Simulation summary

At the r²SCAN+rVV10 level, Au4Bi2InSb (space group I4/mmm) shows a bulk modulus B0 of 86 GPa.

At the r²SCAN+rVV10 level, AgVO3·H2O (space group Pnma) shows a bulk modulus B0 of 29 GPa.

According to r2SCAN, Nb3Se4 (space group P63/m) has a bulk modulus B0 of 77 GPa.

According to r2SCAN, MoPd6Pt2 (space group C2/m) has a bulk modulus B0 of 218 GPa.

At the r2SCAN level, Ag3MgPd4 (space group I4/mmm) shows a bulk modulus B0 of 131 GPa.

According to r²SCAN+rVV10, Y2PdSb2 (space group P63mc) has a bulk modulus B0 of 82 GPa.

At the r2SCAN level, PtRuO4 (space group P21/c) shows a bulk modulus B0 of 262 GPa.

At the r2SCAN level, Sr2Ru2As2N (space group C2/m) shows a bulk modulus B0 of 82 GPa.

At the PBEsol level, TiNi2 (space group Fd-3m) shows a bulk modulus B0 of 202 GPa.

At the MACE-MPA-0 (machine-learned potential) level, AuCu3DyPd (space group R3m) shows a bulk modulus B0 of 106 GPa.

At the r2SCAN level, BCLa2 (space group C2/m) shows a bulk modulus B0 of 34 GPa.

According to r²SCAN+rVV10, C12H13N3S (space group P-1) has a bulk modulus B0 of 12 GPa.